Computed values

| compound | space group | functional | remark | result |
|---|---|---|---|---|
| Rn | P63/mmc | DFT (LDA) | - | arithmetic mean of the Voigt and Reuss shear moduli 3.29 GPa; E_Hill 8.49 GPa; total energy with respect to the face-centered cubic phase -0.09 meV/atom; Poisson's ratio (Voigt–Reuss–Hill average) 0.289 |
| HfRuSi | P-6m2 | MACE-MPA-0 (machine-learned potential) | - | arithmetic mean of the Voigt and Reuss shear moduli 40.69 GPa; E_Hill 112.7 GPa; C11 270.9 GPa; C12 232.1 GPa; C13 92.96 GPa; C33 184.2 GPa |
| HfNbSi | Ima2 | PET-OMat-S (machine-learned potential) | - | arithmetic mean of the Voigt and Reuss shear moduli 91.67 GPa; E_Hill 230.3 GPa; Poisson's ratio (Voigt–Reuss–Hill average) 0.256; polycrystalline longitudinal sound velocity 5.431 km s⁻¹; shear sound speed (polycrystalline) 3.110 km s⁻¹; Debye temperature from elastic constants 396.3 K |
| Nb2MoIrO8 | Imm2 | PET-OMat-S (machine-learned potential) | - | arithmetic mean of the Voigt and Reuss shear moduli 85.32 GPa; E_Hill 224.5 GPa; Poisson's ratio (Voigt–Reuss–Hill average) 0.316; polycrystalline longitudinal sound velocity 6.790 km s⁻¹; shear sound speed (polycrystalline) 3.524 km s⁻¹; Debye temperature from elastic constants 511.1 K |
| Al2GaTe3 | C2/m | PET-OMAD-S+D3(BJ) (machine-learned potential) | - | arithmetic mean of the Voigt and Reuss shear moduli 18.39 GPa; E_Hill 45.99 GPa; Poisson's ratio (Voigt–Reuss–Hill average) 0.251 |
| NbMnFe | Imma | MACE-MPA-0 (machine-learned potential) | - | arithmetic mean of the Voigt and Reuss shear moduli 49.68 GPa; E_Hill 136.0 GPa; Poisson's ratio (Voigt–Reuss–Hill average) 0.369; polycrystalline longitudinal sound velocity 5.261 km s⁻¹; shear sound speed (polycrystalline) 2.399 km s⁻¹; Debye temperature from elastic constants 341.9 K |
| Ir8Ge | I4/mmm | SevenNet-l3i5 (machine-learned potential) | - | arithmetic mean of the Voigt and Reuss shear moduli 97.23 GPa; E_Hill 266.5 GPa; C11 488.5 GPa; C12 227.4 GPa; C13 302.1 GPa; C33 453.0 GPa |
| RbTlZn2P2 | P-3m1 | PET-OMat-S (machine-learned potential) | - | arithmetic mean of the Voigt and Reuss shear moduli 20.58 GPa; E_Hill 51.90 GPa; C11 94.56 GPa; C12 31.38 GPa; C13 16.27 GPa; C33 41.49 GPa |
| Mg2ZnS2Se | Cmc21 | PET-MAD-S 1.6+D3(BJ) (machine-learned potential) | - | arithmetic mean of the Voigt and Reuss shear moduli 22.10 GPa; E_Hill 59.22 GPa; Poisson's ratio (Voigt–Reuss–Hill average) 0.340; polycrystalline longitudinal sound velocity 5.355 km s⁻¹; shear sound speed (polycrystalline) 2.638 km s⁻¹; Debye temperature from elastic constants 312.8 K |
| FeIr7 | Fm-3m | MACE-MPA-0 (machine-learned potential) | not the ground state | arithmetic mean of the Voigt and Reuss shear moduli 214.0 GPa; E_Hill 539.2 GPa; C11 603.1 GPa; C12 259.2 GPa; C44 247.8 GPa; Poisson's ratio (Voigt–Reuss–Hill average) 0.260 |
| IrPdSi2 | Pmn21 | PET-OMat-S (machine-learned potential) | - | arithmetic mean of the Voigt and Reuss shear moduli 86.04 GPa; E_Hill 223.4 GPa; Poisson's ratio (Voigt–Reuss–Hill average) 0.298; polycrystalline longitudinal sound velocity 5.475 km s⁻¹; shear sound speed (polycrystalline) 2.937 km s⁻¹; Debye temperature from elastic constants 398.0 K |
| GaInNAs | Pmn21 | PET-OMAD-S (machine-learned potential) | - | arithmetic mean of the Voigt and Reuss shear moduli 45.30 GPa; E_Hill 116.4 GPa; highest zone-center phonon frequency of the computed cell 550.0 cm^-1; Poisson's ratio (Voigt–Reuss–Hill average) 0.285; empirical-model Hv 6.840 GPa; polycrystalline longitudinal sound velocity 4.973 km s⁻¹ |
| Sr2HgI4 | R-3m | vdW-DF2 | - | arithmetic mean of the Voigt and Reuss shear moduli 4.74 GPa; E_Hill 12.11 GPa; C11 20.42 GPa; C12 5.81 GPa; C13 5.63 GPa |
| Ag3AuIn5Sn3 | Cm | SevenNet-0 (machine-learned potential) | - | arithmetic mean of the Voigt and Reuss shear moduli 6.45 GPa; E_Hill 18.50 GPa; Poisson's ratio (Voigt–Reuss–Hill average) 0.434; polycrystalline longitudinal sound velocity 2.668 km s⁻¹; shear sound speed (polycrystalline) 0.908 km s⁻¹; Debye temperature from elastic constants 104.2 K |
| PdCu2Li2 | R-3m | PET-OMat-S (machine-learned potential) | - | arithmetic mean of the Voigt and Reuss shear moduli 23.99 GPa; E_Hill 64.80 GPa; C11 131.4 GPa; C12 48.45 GPa; C13 35.26 GPa; C33 150.3 GPa |
| Zn2STe | I-42d | Stillinger-Weber (force field) | - | arithmetic mean of the Voigt and Reuss shear moduli 34.50 GPa; E_Hill 91.88 GPa; C11 121.1 GPa; C12 68.10 GPa; C13 77.35 GPa; C33 134.7 GPa |